Computed values

With r2SCAN, we obtain for NaYC3 in Pmmn a calculated VBM–CBM gap of 0.0 eV.
With HSE06, we obtain for Lu2Be2SiO7 in P-421m a calculated VBM–CBM gap of 6.8 eV.
Calculations on NaLaTi2O6 in C2/m with HSE06 yield a calculated VBM–CBM gap of 5.3 eV.
With PBEsol, we obtain for Ni2AgCu6Sn3 in Imm2 (at 10 GPa) a calculated VBM–CBM gap of 0.0 eV.
With HISS, we obtain for NiPd4In in Cmmm (at 3 GPa) (remark: doubtful: it relaxed to a cell whose proportions differ from the given one's by over 8%) a calculated VBM–CBM gap of 0.0 eV.
Calculations on C8H2O4F4·2H2O in P21/c with HSE06 yield a calculated VBM–CBM gap of 4.0 eV.
Calculations on ScCu3O6 in Cmmm (-1.5% uniaxial strain along [010], other dimensions held) with r2SCAN yield a calculated VBM–CBM gap of 0.0 eV.
With HSE06, we obtain for MoSb2S in C2/m a calculated VBM–CBM gap of 0.0 eV.